According to r²SCAN, rhombohedral Ag2AuF (R3m) has a resistivity times mean free path along worst axis of 71.8 ×10⁻¹⁶ Ω m².
At the r²SCAN level, Al5Ga2P6As (R3m) (at 2 GPa) shows a mean electron mass of 0.33 electron masses.
At the r²SCAN+rVV10 level, tetragonal PuIn2Bi (P4/mmm) shows a volume of 26.2 Å³ per atom.
According to r²SCAN, tetragonal Mg2Ir4In2B (I4/mmm) has a bulk modulus of 169 GPa.
According to HSE06, tetragonal Ba2Y2O5 (P4/mmm) has a calculated band gap of 3.54 eV.
At the r²SCAN+rVV10 level, monoclinic Rb3Ac2NpS6 (C2/m) shows an energy above hull of 6 meV/atom, a cohesive energy of 4.89 eV/atom, a density of 5.05 g/cm³ and a formation energy with spin-orbit coupling of -2.072 eV/atom.
According to r²SCAN, orthorhombic Ta2Ru5As (Pbam) has an electrons per atom (filled shells, As 4p) of 3.4 and a band centre from the Fermi level (filled shells, As 4p) of -5.24 eV.
At the r²SCAN level, trigonal LaZrSbO6 (P312) (T/K = 600) shows a lattice thermal conductivity within one 100 nm grain (a) of 2.5 W/(m K), a lattice thermal conductivity within one 100 nm grain (b) of 2.5 W/(m K) and a lattice thermal conductivity within one 100 nm grain (c) of 2.0 W/(m K).
At the r²SCAN level, orthorhombic Ta4AlC2 (Cmcm) shows an elastic constant (C11) of 379 GPa, an elastic constant (C12) of 196 GPa, an elastic constant (C13) of 163 GPa, an elastic constant (C22) of 324 GPa, an elastic constant (C23) of 180 GPa and an elastic constant (C33) of 376 GPa.
At the r²SCAN+rVV10 level, tetragonal K2BaSbH (P4/mmm) shows a hole mass (in the ab plane) of 0.25 m_e and a hole mass (along c) of 3.9 m_e.
According to r²SCAN, trigonal La2YO3 (P-3m1) ((0001) in-plane biaxial strain of -1.2%) has a strain normal to the (0001) plane of 1.539 %.
According to PET-OMAD-S (machine-learned potential), rhombohedral CsScSe2 (R-3m) has a lowest optical phonon at the zone centre (negative if imaginary) of 63.69 cm⁻¹, a mean lattice thermal conductivity at 300 K of 2.432 W/(m K), a lattice thermal conductivity across the c axis at 300 K of 2.692 W/(m K), a lattice thermal conductivity along the c axis at 300 K of 1.913 W/(m K) and a mean lattice thermal conductivity at 300 K with a single isotope of each element of 2.446 W/(m K).
At the PBEsol level, tetragonal ordered Ca0.5Sr0.5TiO3 (I-42m) (under 4 GPa pressure) shows a volume of 11.1 Å³ per atom.
According to r²SCAN, hexagonal SrCu3 (P6_3/mmc) has a resistivity times mean free path along worst axis of 34.7 ×10⁻¹⁶ Ω m².
According to r²SCAN, orthorhombic Sr2Si (Pnma) (at 600 K) has a frequency below which heat is carried in 100 nm grains (50%) of 46 cm-1 and a frequency below which heat is carried in 100 nm grains (90%) of 128 cm-1.
According to r²SCAN, trigonal In6NP4As (P3m1) has a density of 5.116 g/cm³, a mean distance to the nearest neighbour of 2.465 Å, a lattice constant a of 4.094 Å, a lattice constant c of 20.16 Å and a mean distance from the In site to its first shell of neighbours of 2.513 Å.
According to r²SCAN+rVV10, I4/mmm CaO2(001) on P42/nmc ZrO2(001) has a work of separation of 0.641 J/m², a shortest distance across of 2.18 Å and an interface dipole of -1.21 eV.
At the r²SCAN level, monoclinic Eu4B4O11F2 (C2/c) shows a volume of 10.5 Å³ per atom.
At the r²SCAN+rVV10 shifted to the HSE06 gap level, La(OH)Br2 (P21/m) shows a refractive index at 589 nm (at 23° from c) of 1.97, a refractive index at 589 nm (at 47° from a) of 1.99 and a refractive index at 589 nm (along b) of 2.00.
At the r²SCAN+rVV10 level, triclinic CeH2I3 (P-1) shows an electron mass (at 2° from b) of 41 m_e.
According to rVV10, triclinic C6H12N4O8Sn (P-1) (remark: without LO-TO splitting) has a top optical phonon of 3247 cm⁻¹.
At the HSE06 with spin–orbit coupling level, holes in monoclinic LaY15O24 (C2) (remark: The holes are so heavy that they may hop rather than move in bands, which the calculation assumes) shows a Seebeck coefficient at 600 K (doping 1e+18 per cm³) of 790 μV/K, a Seebeck coefficient at 600 K (doping 1e+19 per cm³) of 592 μV/K, a Seebeck coefficient at 600 K (doping 1e+20 per cm³) of 394 μV/K and a Seebeck coefficient at 600 K (doping 1e+21 per cm³) of 198 μV/K.
At the r²SCAN+rVV10 level, Ba8As5 (C2/m) shows an electrons per atom (filled shells, Ba 5p) of 6.0, a band centre from the Fermi level (filled shells, Ba 5p) of -13.85 eV, an electrons per atom (filled shells, As 4s) of 1.8, a band centre from the Fermi level (filled shells, As 4s) of -9.35 eV, an electrons per atom (filled shells, As 4p) of 5.0 and a band centre from the Fermi level (filled shells, As 4p) of -1.41 eV.
According to r²SCAN, melilite-type Ba2ZnGe2O7 (100) (O-terminated, with Ba beneath, from the bulk band edges) has a surface electron affinity of 2.88 eV.